First-principles data

formula, symmetry, functional, average κL at 300 K [W/(m K)], directionally averaged lattice thermal conductivity at 300 K without isotope scattering [W/(m K)], experiment
cubic barium fluoride, Fm-3m, PBEsol, 6.682, 6.697, thermal conductivity = 12 W/(m K)
zincblende magnesium sulphide, -, PET-MAD-S 1.6 (machine-learned potential), 48.95, 52.05, -